{"formula": "magnesium boron nitride (Mg3BN3)", "sg": "P4/mmm", "case": "at a temperature of 600 K", "xc": "r²SCAN", "lattice thermal conductivity within one 100 nm grain (a) [W/(m K)]": 7.1, "lattice thermal conductivity within one 100 nm grain (b) [W/(m K)]": 7.1, "lattice thermal conductivity within one 100 nm grain (c) [W/(m K)]": 4.0}